First-principles data

Q: What does r2SCAN give for BaMo4O8(PO4)2 (No. 121)?
A: The convex hull distance ΔE_hull is 0.0 meV per atom, the cohesive energy is 5.71 eV atom⁻¹ and the mass density is 4.43 g cm⁻³.

Q: What does r2SCAN+rVV10 with HSE06 band edges give for monoclinic MgV2O6 (001) on top of cubic Si (111), fit 2?
A: The Ev(MgV2O6) - Ev(Si) is -2.99 eV and the Ec(MgV2O6) - Ec(Si) is -0.121 eV.

Task: estimate the r2SCAN result for Y2Cu5Ga5 (Pmmm).
Answer: average Bader charge of Y 1.66 e, average Bader charge of Cu -0.44 e and average Bader charge of Ga -0.22 e

Q: What does r2SCAN give for BaNi2InSn (No. 129)?
A: The 5p-projected electron count per Ba site in the occupied bands is 5.9, the EF-referenced center of mass of the occupied Ba 5p partial DOS is -13.31 eV, the 3d-projected electron count per Ni site in the occupied bands is 9.0, the EF-referenced center of mass of the occupied Ni 3d partial DOS is -1.48 eV, the 5s-projected electron count per In site in the occupied bands is 1.3 and the EF-referenced center of mass of the occupied In 5s partial DOS is -5.45 eV.